Simulation summary

trigonal Ag2InGaSe4 (P-3m1, trigonal) / DFT-PBEsol / unit cell volume 202.9 Å³ / number of formula units Z 1
rhombohedral ditungsten trinitride (R-3m, rhombohedral) / r2SCAN+rVV10 / unit cell volume (hexagonal axes) 163.4 Å³ / number of atoms in the cell 15 / volume per atom 10.89 Å³
orthorhombic Zr2IrSn (Amm2, orthorhombic) / DFT-r2SCAN / unit cell volume (Z = 2) 167.4 Å³ / volume per atom 20.92 Å³
HfSnTiSe6 (Cm) / HSE06+D3(BJ) / unit cell volume 425.8 Å³ / number of formula units Z 2
body-centered cubic molybdenum / DFT-PBEsol / unit cell volume 30.75 Å³ / number of atoms in the cell 2
rhombohedral MgHg2ZnTe4 (R3m, rhombohedral) / SCAN+rVV10 / unit cell volume (hexagonal axes) 771.2 Å³ / number of formula units Z 3
trigonal In3P2As (P3m1, trigonal) / PET-OMat-S+D3(BJ) (machine-learned potential) / unit cell volume 159.2 Å³ / number of atoms in the cell 6 / volume per atom 26.54 Å³
monoclinic indium metaphosphate (Cc, monoclinic) / PBE+D3 / unit cell volume 674.7 Å³ / number of formula units Z 4
tetragonal Ti4RuRh (P4/mmm, tetragonal) / OFR2 / unit cell volume (Z = 1) 89.86 Å³ / volume per atom 14.98 Å³
tetragonal CuAlGaSe4 (I-4, tetragonal) / DFT-r2SCAN / unit cell volume 328.1 Å³ / number of formula units Z 2
Cd2Hg2STe3 (Cm) / DFT-PBEsol / unit cell volume 509.1 Å³ / number of atoms in the cell 16
hexagonal Pd3B (P6_322, hexagonal) / SCAN / unit cell volume 104.9 Å³ / number of atoms in the cell 8
rhombohedral Li2TiMoO6 (R-3, rhombohedral) / DFT (LDA) / unit cell volume (hexagonal axes, Z = 3) 288.7 Å³
Ba3Y4O9 (R-3m) / r2SCAN+rVV10 / unit cell volume (hexagonal axes) 817.9 Å³ / number of atoms in the cell 48
L21 Ni2TiGa / DFT-r2SCAN / unit cell volume 198.4 Å³ / number of atoms in the cell 16
monoclinic barium pyrosulfate (P2_1/m, monoclinic) / DFT-PBE / unit cell volume 389.8 Å³ / number of atoms in the cell 20